Simulation summary

formula  symmetry  functional  remark  result
HgFeNpO6  P42nm  HSE06  -  calculated minimum direct band gap 2.04 eV
Zr-Ru-Ag compound Zr3Ru2Ag  P4/mmm, tetragonal  r2SCAN  -  ħω_p 3.96 eV; Fermi velocity vF (rms) 4.46 ×10⁵ m/s; ρ0λ product 15.4 ×10⁻¹⁶ Ω m²; minimum plasma frequency 2.70 eV; maximum Drude plasma frequency 4.46 eV; ρλ along the most favorable axis 12.1 ×10⁻¹⁶ Ω m²
Fm-3m LaS(100) on R-3m CaCN2(01-12)  -  r²SCAN+rVV10 with HSE06 band edges  this method failed a lab check: a barrier's change between two metals on one substrate  Schottky barrier Φn 1.22 eV; Schottky barrier Φp 3.63 eV
TmBr2F  Immm, orthorhombic  r²SCAN+rVV10 shifted to the HSE06 gap  4f levels left out  absorption threshold for vertical transitions at α = 1 μm⁻¹ 5.37 eV; calculated onset energy in excess of the band gap Eg 0.50 eV; absorption threshold for vertical transitions at α = 10 μm⁻¹ 5.56 eV; direct optical absorption coefficient α at λ = 589 nm 0.00 per μm; ideal PCE at 0.5 μm absorber thickness (direct transitions only) 0.0 %